Computed values

compound & space group & system & method & result \\
\hline
orthorhombic LaInO3 & Pnma & neutral In vacancy (V_In), In-rich & r²SCAN & unrelaxed formation energy 10.12 eV; change of net moment 1 μB \\
Y2Ni3RuGa4 & P-4m2 & - & r²SCAN & electrons per atom (filled shells, Ga 4s) 1.2; band centre from the Fermi level (filled shells, Ga 4s) -6.85 eV; electrons per atom (filled shells, Ga 4p) 2.3; band centre from the Fermi level (filled shells, Ga 4p) -2.95 eV \\